MnNa2F6 (P-31m)
functional: r2SCAN+U+rVV10
cell volume V: 108.4 Å³
number of atoms in the cell: 9

P (Cmce)
functional: PBEsol+D3
cell volume V (8 atoms): 136.1 Å³